When TbRu2P2 (I4/mmm) is calculated with r2SCAN meta-GGA, the volume of the conventional unit cell is 155.9 Å³ and the number of formula units Z is 2.